Simulation summary

[r²SCAN] La2C2Cl [C2/c]: incompressibility = 57 GPa
[HSE06] IrAgCu₂ [P4/mmm, No. 123], pressure: 2.5 GPa (remark: without LO-TO splitting): highest-frequency Γ mode without LO–TO splitting = 223 cm-1
[r²SCAN] Ba₂SrCaAg [P4/mmm, No. 123]: V_zz at the Ag nucleus = -5.91 ×10²¹ V/m², EFG asymmetry parameter η at the Ag site = 0.00
[r2SCAN+rVV10] amorphous Si oxynitride with 59% N (remark: a learned potential made the glass; this method failed its lab check; its conductivities tend to be low): κ_AF at 600 K = 1.51 W m-1 K-1
[r²SCAN] Rh₄SnSi₃ [Pm, No. 6]: Drude plasma frequency = 3.49 eV, r.m.s. Fermi speed = 3.96 ×10⁵ m/s, bulk resistivity × electron mean free path = 17.0 ×10⁻¹⁶ Ω m², ω_p,min = 1.72 eV, maximum plasma frequency = 5.13 eV, best-axis ρλ = 8.31 ×10⁻¹⁶ Ω m²
[PBEsol] CsLi₃Ta₄S₁₂ [Im3̄, No. 204] (remark: without LO-TO splitting): highest-frequency Γ mode without LO–TO splitting = 433 cm-1
[HSE06] AgVAsO₆ [C2/c, No. 15]: theoretical E_g (direct) = 1.89 eV
[r2SCAN+rVV10] VSbS3 [Pnma]: C44 = 28.2 GPa, C55 = 24.1 GPa, C66 = 50.5 GPa
[r2SCAN and r2SCAN+rVV10] CaAl2Se4 [Cccm]: electronic dielectric constant = 5.38, phonon contribution to the static permittivity = 5.15, refractive index = 2.32, linear birefringence = 0.159, normal-incidence reflectance below the band gap = 0.158, electronic dipole polarizability = 24.7 Å³ per formula unit
[r2SCAN+rVV10] BaCaMgSbAs [Cmc2₁, No. 36]: hull distance = 8 meV/atom, energy of cohesion = 3.66 eV per atom, mass per unit volume = 4.34 g/cm3, DFT+SOC formation energy = -1.234 eV per atom
[HSE06] Li2Sr4Al2Ta2ON8 [P21/c]: theoretical E_g (direct) = 3.90 eV, theoretical electronic band gap E_g with SOC included = 3.76 eV, theoretical SOC-corrected minimum direct gap = 3.90 eV
[PBEsol] Ba₂Ag₂Cd₂S₅ [C2/m, No. 12]: aggregate shear-wave velocity V_S = 1.723 km s⁻¹, elastic Debye temperature θ_D = 201.3 K
[r²SCAN] SmOCl [P4/nmm] (remark: 4f levels left out): theoretical E_g (direct) = 5.34 eV
[r²SCAN] SrLaGa₂ [P2₁/m, No. 11]: C46 = -2.7 GPa
[r2SCAN+U] Sr₃CoRu₂O₉ [P3̄m1, No. 164]: incompressibility = 160 GPa
[HSE06] CuGa₃P₂Te₂ [P4̄m2, No. 115]: theoretical minimum vertical band gap = 1.143 eV
[HSE06+SOC] Ba₄CaF₁₀ [I4/m, No. 87], holes (remark: The holes are so heavy that they may hop rather than move in bands, which the calculation assumes): thermopower at 600 K for a doping level of 1e+18 cm⁻³ = 873 μV K⁻¹, thermopower at 600 K for a doping level of 1e+19 cm⁻³ = 675 μV K⁻¹, thermopower at 600 K for a doping level of 1e+20 cm⁻³ = 476 μV K⁻¹, thermopower at 600 K for a doping level of 1e+21 cm⁻³ = 278 μV K⁻¹
[r²SCAN] Ni₂W(CN)₈ [I4/mcm, No. 140], neutral vacant C site (VC), C-rich regime: net magnetic moment change Δμ = 0.0 μB
[r²SCAN] Bi₂TiO₅ [Cmc2₁, No. 36]: band gap pressure coefficient = 30.0 meV/GPa, theoretical band gap volume deformation potential = -1.17 eV, theoretical V(∂E_g^dir/∂V) = -1.17 eV, bulk modulus under hydrostatic loading = 39.0 GPa
[rVV10] NbMoSe₃Te [Pmn2₁, No. 31], nanosheet, 1-layer slab: theoretical E_g = 0.00 eV
[r2SCAN+U] CaMnF₆ [R3̄, No. 148], 300 K: cubic anharmonicity of the forces at classical thermal amplitudes as a percentage of the harmonic term = 18, four-phonon scattering as a percentage of all scattering of heat-carrying phonons = 38, percentage contribution of tunneling to thermal conductivity = 22
[r²SCAN] BaZn₂Ga₂ [I4/mmm, No. 139]: Ba 5p PDOS per atom integrated over occupied states = 6.0, Ba 5p-band center vs. E_F (occupied states) = -13.26 eV, Zn 3d PDOS per atom integrated over occupied states = 10, Zn 3d-band center vs. E_F (occupied states) = -7.28 eV, Ga 4s PDOS per atom integrated over occupied states = 1.5, Ga 4s-band center vs. E_F (occupied states) = -6.08 eV
[r2SCAN+rVV10] Cmc2₁ SrBi₂Ta₂O₉(100) deposited on Fd3̄m Ge(100): work of separation per unit area = 1.31 J m-2, d_min (film–substrate) = 1.84 Å, interfacial dipole = 0.888 eV
[LAK] LiNa₂F₆ [P321, No. 150] (remark: doubtful: it includes the strain energy of another functional's geometry): enthalpy of formation = -1.79 eV per atom
[r2SCAN with HSE06 band edges] ScInS₂ [R3̄m, No. 166], S on the In site (SIn), Δμ at the growth limit of lowest defect ΔH_f (remark: further charges may be stable): defect formation energy of the +2 charge state for E_F at the valence band edge = 2.99 eV, defect formation energy of the +1 charge state for E_F at the valence band edge = 2.29 eV
[r²SCAN] (102)-oriented InGaN₂ surface [I4̄2d, No. 122]: surface ionization potential (IP) = 5.55 eV
[r2SCAN+rVV10] Pm3̄m Na₃OCl(110) deposited on R3m BaTiO₃(112̄0): work of separation per unit area = 0.58 J m-2, d_min (film–substrate) = 2.32 Å, interfacial dipole = -0.55 eV
[rVV10] SiCl₂F₃I [Cmce, No. 64], pressure: 1 GPa: electron effective mass = 1.25 m₀
[r2SCAN+rVV10] Ca₃La₂UP₆ [C2/m, No. 12]: shortest U–P distance = 2.68 Å, shortest Ca–P distance = 2.90 Å, shortest La–P distance = 2.95 Å
[r²SCAN] (112̄0)-oriented GaAlN₂ surface [P3m1, No. 156], GaAlN₂ termination above GaAlN₂, from the bulk band edges: E_vac − E_CBM = 2.66 eV
[r²SCAN] AgGeO(AsO4) [C2/c]: volume per atom = 11.5 Å^3/atom
[r²SCAN] AcMg₂Au [Cmcm, No. 63]: density of states at the Fermi level = 0.60 per eV per atom